compound & space group & functional & result \\
\hline
Zn2OS & I-42d & r2SCAN+D3(BJ) & unit-cell volume 240.3 Å³; number of formula units Z 4 \\
rock-salt GeSe & Fm-3m & rVV10 & cell volume (8 atoms) 188.8 Å³ \\
TiAuAg2 & P4/mmm & EAM (force field) & unit cell volume (4 atoms) 70.09 Å³ \\
Y5Pd2Cu2 & I4/mmm & r²SCAN & unit cell volume (Z = 2) 404.1 Å³ \\
NaCl-type NdN & - & GGA-PBE & volume of the conventional unit cell (8 atoms) 137.9 Å³ \\
C9H5CrNO4 & P21/c & r2SCAN+rVV10 & volume of the unit cell 847.2 Å³; number of formula units Z 4 \\
CuMn7(PO4)12 & P1 & r2SCAN+U & unit cell volume (Z = 1) 777.2 Å³ \\
Sr3Co2O6 & I4/mmm & r²SCAN & unit cell volume 290.3 Å³; number of formula units Z 2 \\